Calculated properties

Formula & Space group & Method & Remark & Total spin moment [μB/formula unit] \\
\hline
Fe8Ga2C & Cmmm & r²SCAN & the magnetic order is undecided & 10.25 \\
Li2Ba2BeSi5O14 & P2 & r²SCAN & - & 0.00 \\
CrRuTe3 & C2/m & r2SCAN+rVV10 & the magnetic order is undecided & 2.5 \\
LiCaCd & Pnma & PBEsol & - & 0.00 \\
Ca3ZnSi5O14 & P321 & HSE06 & - & 0.00 \\
Rh2TeBr5 & C2/m & r2SCAN+D4 & - & 0.00 \\
Pb2ZrRuO6 & P4/mmm & PBE & another spin order may be lower & 1.65 \\
Ta3N & C2221 & r²SCAN & - & 0.00 \\
Gd3Au5O12 & P-1 & HSE06 & the magnetic order is undecided & 0.00 \\
PuSb2 & Cmce & optPBE-vdW & other calculations of this phase find no net moment & 4.97 \\
Li2MgCrRe2B6P12 & Cmc2_1 & HSE06 & - & 0.00 \\
CrGaS2Br2 & Pmm2 & LDA+U & another spin order may be lower & 3.0 \\
Sr2RuMnO6 & I4/m & r²SCAN & not the ground state; doubtful: the run may have ended in a false, metastable or unconverged electronic or spin state & 3.22 \\
TiN & I4/mmm & PBE & - & 0.15 \\
MgTaF7 & Imma & r2SCAN+rVV10 & - & 0.00 \\
Al3CO2 & P321 & r2SCAN+rVV10 & - & 0.00 \\
KSbTeO6 & P-6c2 & r2SCAN+rVV10 & - & 0.00 \\
WMoO5 & P-1 & r2SCAN+rVV10 & - & 0.00 \\
LiN & I-4m2 & r²SCAN & - & 0.00 \\
ZnPd7Se16O40 & P-1 & HSE06+D3 & - & 0.00 \\
Mn2AgSnS4 & I-4 & LDA & - & 0.01 \\
NbMnPt2 & I4/mmm & AM05 & not the ground state & 2.86 \\
CaIrFeGe2 & I-4m2 & PBEsol & other calculations of this phase find no net moment & 0.81 \\
VO2 & I41/amd & optB86b-vdW & another spin order may be lower & 1.00 \\